Simulation summary

Task: estimate the PET-OMAD-S (machine-learned potential) result for YScCu$_2$ (space group Fm$\bar{3}$m).
Answer: ΔE$_f$ -0.23 eV/atom

Task: estimate the DFT (r2SCAN) result for NbMo (space group Pm$\bar{3}$m) (1 + 1 superlattice).
Answer: ΔE$_f$ -0.13 eV/atom

Task: estimate the DFT (r2SCAN) result for indium(III) selenide (In$_2$Se$_3$) (space group Imm2).
Answer: ΔE$_f$ -0.68 eV/atom
As measured, In2Se3 (α) has a formation enthalpy of -344 kJ/mol (298.15 K, combustion calorimetry).

Task: estimate the DFT (PBE) result for zircon-type tantalum borate.
Answer: ΔE$_f$ -2.67 eV/atom

Task: estimate the DFT (r2SCAN) result for Li$_4$MgSi$_2$ (space group R3m).
Answer: ΔE$_f$ -0.19 eV/atom

Task: estimate the DFT (LDA) result for RhCuAg$_2$ (space group P4/mmm) (remark: doubtful: it includes the strain energy of another functional's geometry).
Answer: ΔE$_f$ 0.22 eV/atom

Q: What does r2SCAN+U give for Co$_2$U$_5$O$_{12}$ (space group P$\bar{1}$)?
A: The ΔE$_f$ is -3.14 eV/atom.

Task: estimate the r2SCAN+rVV10 result for NaCl-type mercury polonide.
Answer: ΔE$_f$ 0.01 eV/atom